* Ba<sub>2</sub>SrCaCu intermetallic (P4/mmm, No. 123): r²SCAN Fermi-level DOS projected onto Ba 5d orbitals (per eV per Ba atom) 0.94, Fermi-level DOS projected onto Sr 4d orbitals (per eV per Sr atom) 0.86, Fermi-level DOS projected onto Ca 3d orbitals (per eV per Ca atom) 0.33, Fermi-level DOS projected onto Cu 3d orbitals (per eV per Cu atom) 0.035
* SrCaAuCu intermetallic (Amm2, No. 38): r²SCAN V/N 26.7 Å^3/atom
* amorphous (In<sub>2</sub>O<sub>3</sub>)<sub>0.219</sub>(ZnO)<sub>0.438</sub>(Ga<sub>2</sub>O<sub>3</sub>)<sub>0.203</sub>(Al<sub>2</sub>O<sub>3</sub>)<sub>0.141</sub>: r²SCAN+rVV10 (remark: a learned potential made the glass) electronic dielectric constant ε<sub>el</sub> 3.80, static relative permittivity 13.0
* Ni2BiS (Pmma): r²SCAN+rVV10 computed 1L band gap 0.00 eV